Computed values

Formula, Symmetry, Functional, Result
Hf2 O9 Sn1 Sr3, "P-3m1, no. 164", PET-OMAD-S (machine-learned potential), unit cell volume 204.1 Å³; number of atoms in the cell 15
Al2 As3 Ga1, "Pmn2₁, no. 31", PET-OMAD-S (machine-learned potential), unit cell volume 274.2 Å³; number of formula units Z 2; volume per atom 22.85 Å³
paramelaconite (Cu₄O₃), -, r2SCAN, volume of the conventional unit cell (28 atoms) 331.2 Å³
Ga3 In1 N4, "Cmmm, no. 65", PET-OMat-S+D3(BJ) (machine-learned potential), unit cell volume 166.2 Å³; number of atoms in the cell 16
Ag2 Fe1 O2, "P-3m1, no. 164", r2SCAN, cell volume 66.75 Å³; number of formula units Z 1
Pb2 Pt2 Zn1, "P-3m1, no. 164", rev-vdW-DF2, cell volume 110.3 Å³; number of atoms in the cell 5; volume per atom 22.06 Å³
Ag5 O4 P1, "P-1, no. 2", r2SCAN+rVV10, unit cell volume (Z = 2) 285.4 Å³
Ba1 Fe2 S6 Sr1, "Fm-3m, no. 225", PBEsol, volume of the conventional unit cell 778.7 Å³; number of formula units Z 4; volume per atom 19.47 Å³